When GaAlO3 (#33) is calculated with r2SCAN with HSE06 band edges, the p-type pinning level above the valence band edge is 1.41 eV and the n-type pinning energy below the conduction band minimum is 0.47 eV.

When conduction-band electrons in Ba4ZrTi3O12 (#166) is calculated with r2SCAN+SOC, the Seebeck coefficient α for a doping density of 1e+18/cm³ at 300 K is -465 μV K⁻¹, the Seebeck coefficient α for a doping density of 1e+19/cm³ at 300 K is -271 μV K⁻¹, the Seebeck coefficient α for a doping density of 1e+20/cm³ at 300 K is -108 μV K⁻¹ and the Seebeck coefficient α for a doping density of 1e+21/cm³ at 300 K is -50 μV K⁻¹.

When Rh3NiGa2(110) surface (#123) (t_film = 8.4 Å) is calculated with r2SCAN meta-GGA, the net magnetic moment μ is 0.32 μB per atom.

When MgZrIrMn (F-43m) is calculated with r2SCAN meta-GGA, the DOS near EF (about ±0.2 eV) is 0.308 states/eV per atom, the mean carrier speed at the Fermi energy is 4.784 10⁵ m/s, the spin polarization ratio near the Fermi energy is 87.61 % and the maximum atom-resolved spin moment is 4.157 Bohr magnetons.

We ran HSE06 hybrid DFT on Cd4BeS5 (#82) and found that its minimum site-exchange energy of two unlike atoms is 0.44 eV.

When NaRhSSe (#160) is calculated with PET-OMAD-S (machine-learned potential), the lowest zone-center optical phonon frequency (negative if imaginary) is 121.3 cm-1.

We ran r2SCAN+rVV10 on ordered HfSe1.5S0.5 (#31) (at 300 kelvin) and found that its median free path of the heat carriers is 60 nm, its median group speed of heat-conducting phonon modes is 2.5 km s⁻¹ and its median relaxation time τ of the heat carriers is 26 ps.

We ran r2SCAN meta-GGA on Y6Rh2Al (#71) and found that its ρλ product along the least favorable axis is 47.9 ×10⁻¹⁶ Ω m².